First-principles data

Formula	Space group	Method	Result	experiment
Pd3Cu2Ag2	C2/m	r²SCAN	energy above hull 43 meV/atom; cohesive energy 3.75 eV/atom; states at Fermi level 0.25 per eV per atom; unenhanced Sommerfeld coefficient 4.13 mJ/(mol K²); density 10.74 g/cm³	-
Mn3SiC	Cmcm	r²SCAN	energy above hull 0.0 meV/atom; cohesive energy 4.63 eV/atom; states at Fermi level 0.35 per eV per atom; unenhanced Sommerfeld coefficient 4.20 mJ/(mol K²); density 6.24 g/cm³	-
Cu3 Eu1 Ni2	P6/mmm, hexagonal	r²SCAN	energy above hull 26 meV/atom; cohesive energy 3.97 eV/atom; states at Fermi level 0.94 per eV per atom; unenhanced Sommerfeld coefficient 13.26 mJ/(mol K²); density 8.87 g/cm³	-
Ti2MoFe	P4/mmm	r²SCAN	energy above hull 85 meV/atom; cohesive energy 5.00 eV/atom; states at Fermi level 1.06 per eV per atom; unenhanced Sommerfeld coefficient 9.96 mJ/(mol K²); density 6.98 g/cm³	-
Al1 Ca2 Ni6 Si1	R-3, rhombohedral	r²SCAN	energy above hull 99 meV/atom; cohesive energy 4.35 eV/atom; states at Fermi level 0.67 per eV per atom; unenhanced Sommerfeld coefficient 15.7 mJ/(mol K²); density 5.16 g/cm³	-
KV4O10	Cmcm	r²SCAN	energy above hull 0.0 meV/atom; cohesive energy 5.75 eV/atom; states at Fermi level 0.14 per eV per atom; unenhanced Sommerfeld coefficient 5.1 mJ/(mol K²); density 3.37 g/cm³	-
I8 K2 Pa1	C2/m, monoclinic	r²SCAN+rVV10	energy above hull 76 meV/atom; cohesive energy 2.96 eV/atom; states at Fermi level 0.22 per eV per atom; unenhanced Sommerfeld coefficient 5.7 mJ/(mol K²); density 4.05 g/cm³; formation energy with spin-orbit coupling -1.111 eV/atom	-
C₈H₇Cl₄N₂O₂	P2₁/m, monoclinic	r²SCAN+rVV10	energy above hull 259 meV/atom; cohesive energy 4.57 eV/atom; states at Fermi level 0.05 per eV per atom; unenhanced Sommerfeld coefficient 2.5 mJ/(mol K²); density 1.92 g/cm³	-
As1 Cu3 S1 Se3	Cm, monoclinic	r²SCAN	energy above hull 13 meV/atom; cohesive energy 3.35 eV/atom; states at Fermi level 0.20 per eV per atom; unenhanced Sommerfeld coefficient 3.68 mJ/(mol K²); density 5.40 g/cm³	-
Cu2 Fe3 Pd4	C2/m, monoclinic	r²SCAN	energy above hull 63 meV/atom; cohesive energy 4.33 eV/atom; states at Fermi level 0.53 per eV per atom; unenhanced Sommerfeld coefficient 11.34 mJ/(mol K²); density 9.90 g/cm³	-
NbO-type molybdenum mononitride (MoN)	-	r²SCAN	energy above hull 102 meV/atom; cohesive energy 5.65 eV/atom; states at Fermi level 0.38 per eV per atom; unenhanced Sommerfeld coefficient 1.82 mJ/(mol K²); density 7.98 g/cm³	MoN (hexagonal): density = 9.18 g/cm³ (theoretical (full) density)
Co4 Ga1 Sc4	C2/m, monoclinic	r²SCAN	energy above hull 119 meV/atom; cohesive energy 4.49 eV/atom; states at Fermi level 0.69 per eV per atom; unenhanced Sommerfeld coefficient 14.67 mJ/(mol K²); density 5.48 g/cm³	-
BaMg2Pb2	P4/nmm	r²SCAN	energy above hull 0.0 meV/atom; cohesive energy 2.73 eV/atom; states at Fermi level 0.24 per eV per atom; unenhanced Sommerfeld coefficient 2.85 mJ/(mol K²); density 6.52 g/cm³; formation energy with spin-orbit coupling -0.531 eV/atom	density = 6.5 g/cm³ (CaBe2Ge2 type, measured density)
Co3 Fe1 Sc2	R-3m, rhombohedral	r²SCAN	energy above hull 0.0 meV/atom; cohesive energy 4.76 eV/atom; states at Fermi level 0.64 per eV per atom; unenhanced Sommerfeld coefficient 9.12 mJ/(mol K²); density 6.42 g/cm³	-
B24 Ca3 Y1	Cmmm, orthorhombic	r²SCAN	energy above hull 0.0 meV/atom; cohesive energy 6.16 eV/atom; states at Fermi level 0.05 per eV per atom; unenhanced Sommerfeld coefficient 3.4 mJ/(mol K²); density 2.78 g/cm³	-
Au11 Ba1 Ni1	C2/m, monoclinic	r²SCAN	energy above hull 34 meV/atom; cohesive energy 3.61 eV/atom; states at Fermi level 0.32 per eV per atom; unenhanced Sommerfeld coefficient 9.8 mJ/(mol K²); density 15.77 g/cm³; formation energy with spin-orbit coupling -0.195 eV/atom	-
Ca3Ni2PdPt6	R-3m	r²SCAN	energy above hull 30 meV/atom; cohesive energy 5.22 eV/atom; states at Fermi level 0.45 per eV per atom; unenhanced Sommerfeld coefficient 12.8 mJ/(mol K²); density 11.93 g/cm³; formation energy with spin-orbit coupling -0.724 eV/atom	-
Cr1 Cu1 Fr1 Te3	P2₁/m, monoclinic	r²SCAN+rVV10	energy above hull 9 meV/atom; states at Fermi level 0.26 per eV per atom; unenhanced Sommerfeld coefficient 3.60 mJ/(mol K²); density 6.36 g/cm³; formation energy with spin-orbit coupling -0.576 eV/atom	-
Cs1 Cu2 La1 P2	P-3m1, trigonal	r²SCAN	energy above hull 0.0 meV/atom; cohesive energy 4.02 eV/atom; states at Fermi level 0.12 per eV per atom; unenhanced Sommerfeld coefficient 1.68 mJ/(mol K²); density 5.44 g/cm³	-
La2 Pd2 Rh1 Sn3 Y1	Amm2, orthorhombic	r²SCAN	energy above hull 12 meV/atom; cohesive energy 4.92 eV/atom; states at Fermi level 0.36 per eV per atom; unenhanced Sommerfeld coefficient 7.74 mJ/(mol K²); density 8.34 g/cm³; formation energy with spin-orbit coupling -0.981 eV/atom	-
Ca2 Pd1 Zn1	P4/mmm, tetragonal	r²SCAN	energy above hull 97 meV/atom; cohesive energy 2.86 eV/atom; states at Fermi level 0.63 per eV per atom; unenhanced Sommerfeld coefficient 5.96 mJ/(mol K²); density 4.59 g/cm³	-
Ce2 La3 N6 Np1	C2/m, monoclinic	r²SCAN	energy above hull 0.0 meV/atom; cohesive energy 6.01 eV/atom; states at Fermi level 0.47 per eV per atom; unenhanced Sommerfeld coefficient 13.3 mJ/(mol K²); density 8.26 g/cm³; formation energy with spin-orbit coupling -1.612 eV/atom	-
Ag5OF5	C2/m	r²SCAN	energy above hull 63 meV/atom; cohesive energy 2.96 eV/atom; states at Fermi level 0.30 per eV per atom; unenhanced Sommerfeld coefficient 7.8 mJ/(mol K²); density 6.54 g/cm³	-
Ag1 Ca1 Ga2	Pnma, orthorhombic	r²SCAN	energy above hull 2 meV/atom; cohesive energy 3.11 eV/atom; states at Fermi level 0.34 per eV per atom; unenhanced Sommerfeld coefficient 3.20 mJ/(mol K²); density 6.03 g/cm³	-